DFT results

r2SCAN predicts that orthorhombic Mg5Cu6Al [Immm] has a bare plasma frequency ωpl of 7.28 eV, a Fermi velocity vF (rms) of 11.0 ×10⁵ m/s, an electrical resistivity times electron MFP of 10.5 ×10⁻¹⁶ Ω m², a minimum plasma frequency of 6.92 eV, a maximum plasma energy ħω_p of 7.55 eV and a product of bulk resistivity and mean free path (ρ0λ) along the optimal axis of 9.68 ×10⁻¹⁶ Ω m².
r²SCAN+rVV10 gives rhombohedral Ba3La3YSe8 [R-3m] a bare plasma frequency ωpl of 2.75 eV, a Fermi velocity vF (rms) of 5.55 ×10⁵ m/s, an electrical resistivity times electron MFP of 36.1 ×10⁻¹⁶ Ω m², a minimum plasma frequency of 2.74 eV, a maximum plasma energy ħω_p of 2.77 eV and a product of bulk resistivity and mean free path (ρ0λ) along the optimal axis of 35.1 ×10⁻¹⁶ Ω m².
r2SCAN predicts that orthorhombic Y3Sc2Cu3 [Immm] has a bare plasma frequency ωpl of 3.39 eV, a Fermi velocity vF (rms) of 3.35 ×10⁵ m/s, an electrical resistivity times electron MFP of 15.4 ×10⁻¹⁶ Ω m², a minimum plasma frequency of 2.64 eV, a maximum plasma energy ħω_p of 3.89 eV and a product of bulk resistivity and mean free path (ρ0λ) along the optimal axis of 13.1 ×10⁻¹⁶ Ω m².
r2SCAN gives CaYPdAu [F-43m] a bare plasma frequency ωpl of 6.14 eV, a Fermi velocity vF (rms) of 7.55 ×10⁵ m/s and an electrical resistivity times electron MFP of 10.1 ×10⁻¹⁶ Ω m².